Calculated properties

We ran rev-vdW-DF2 on chalcopyrite manganese germanium diarsenide and found that its conventional cell volume is 370.7 Å³, its number of atoms in the cell is 16 and its volume per atom is 23.17 Å³.
We ran r²SCAN on CoMn$_3$S$_4$ in Pm and found that its volume of the conventional unit cell is 164.2 Å³ and its number of formula units Z is 1.
When monoclinic tungsten diphosphide is calculated with r²SCAN, the volume of the conventional unit cell (12 atoms) is 176.5 Å³ and the volume per atom is 14.71 Å³.
When NiO in Fm-3m is calculated with PBE0, the unit cell volume is 72.72 Å³ and the number of formula units Z is 4.
When W$_2$GeSi$_3$ in Amm2 is calculated with BLYP, the unit cell volume is 179.2 Å³, the number of formula units Z is 2 and the volume per atom is 14.93 Å³.
We ran r²SCAN+rVV10 on Ge$_2$Te$_3$ in R-3m and found that its cell volume V (hexagonal axes, 15 atoms) is 410.2 Å³.
We ran PBE on Cd2SeSO8 in Amm2 and found that its unit cell volume is 348.9 Å³ and its number of formula units Z is 2.
We ran PBE+D3(BJ) on Mo4S3Se2Te3 in P3m1 and found that its unit cell volume is 243.2 Å³, its number of formula units Z is 1 and its volume per atom is 20.26 Å³.
When URe$_2$ in P6$_3$/mmc is calculated with PBEsol, the unit cell volume is 210.7 Å³, the number of formula units Z is 4 and the volume per atom is 17.56 Å³.
We ran r²SCAN+U on GaVO4 in P3121 and found that its unit cell volume is 277.9 Å³, its number of formula units Z is 3 and its volume per atom is 15.44 Å³.
We ran r²SCAN+rVV10 on LiCdAlTe$_3$ in C222$_1$ and found that its unit cell volume (24 atoms) is 749.0 Å³.
We ran r²SCANh on NaLi$_2$YP$_2$ in P-3m1 and found that its volume of the unit cell (Z = 1) is 104.2 Å³.
When BaMgAuAg in R3m is calculated with LAK, the volume of the conventional unit cell (hexagonal axes, 12 atoms) is 352.0 Å³ and the volume per atom is 29.33 Å³.
We ran r²SCAN on Rb2AgF6 in I4/mmm and found that its conventional cell volume is 316.8 Å³ and its number of atoms in the cell is 18.
We ran r²SCAN on Sn9Ge3Si8 in C2 and found that its unit cell volume (40 atoms) is 1072 Å³.
When wolframite-type magnesium tungstate is calculated with PET-OMAD-S+D3(BJ) (machine-learned potential), the cell volume V (12 atoms) is 129.1 Å³.